Computed values

formula & symmetry & case & functional & remark & result \\
\hline
Na2Cr2PaS6 & C2/m & - & DFT-r2SCAN & - & magnitude of the Cr spin magnetic moment with spin-orbit coupling 3.03 μ_B; magnitude of the Pa spin magnetic moment with spin-orbit coupling 0.38 μ_B; total m$_{s}$ (with SOC) 6.94 μB per formula unit \\
GeS & P2$_{1}$/m & - & r2SCAN+rVV10 with HSE06 band edges & The perfect crystal gains by a distortion that a defect or a carrier set off in another calculation, so it is probably unstable at 0 K, and these numbers are for the undistorted form & p-type Fermi-level pinning energy relative to the valence band maximum -0.77 eV; n-type doping limit below the CBM 0.12 eV \\
MgAlCrS$_{4}$ & Imma & - & DFT-r2SCAN & - & Mg-site V$_{zz}$ 0.57 ×10²¹ V/m²; quadrupole asymmetry parameter for magnesium 0.69; magnitude of e²qQ/h at the Mg site 2.73 MHz; frequency of the uppermost Mg NQR line 0.761 MHz; Al-site V$_{zz}$ -0.77 ×10²¹ V/m²; quadrupole asymmetry parameter for aluminum 0.96 \\
K2PdI4 & I4/mmm & - & r2SCAN+rVV10 shifted to the HSE06 gap & - & computed energy difference ΔE (absorption onset minus band gap) 1.05 eV; direct optical absorption onset E$_{onset}$ at 10 μm⁻¹ 2.95 eV; α$_{direct}$ at λ = 589 nm 0.00 per μm; ideal solar conversion efficiency of a 0.5 micron thick PV cell without phonon-assisted absorption 5.1 % \\
Li3Mg2SbO6 & C2/m & - & DFT-r2SCAN & - & average QTAIM charge of Li 0.91 e; average QTAIM charge of Mg 1.74 e; average QTAIM charge of Sb 2.98 e; average QTAIM charge of O -1.53 e \\
ZrCu8In3 & R3m & - & DFT-r2SCAN & - & N(E$_{F}$) 0.27 per eV per atom \\
TiIrP & Pnma & (100) surface, ending in Ti over Ir & DFT-r2SCAN & - & average surface stress (f$_{xx}$ + f$_{yy}$)/2 (positive in tension) -2.0 N/m \\
LaCuHgAu & Amm2 & 1/1 superlattice & PET-MAD-S 1.6 (machine-learned potential) & - & Θ$_{D}$ (elastic) 134.2 K \\